First-principles data

Rb2PuS3 [C2/m] was studied in r²SCAN+rVV10, where its width of the fully spin-polarized energy window below the VBM equals 0.51 eV and its fully spin-polarised energy range at the bottom of the conduction band equals 1.32 eV.
Ho2ZnS4 [Pnma] was studied in HSE06 (remark: 4f levels left out), where its theoretical lowest direct bandgap equals 3.33 eV.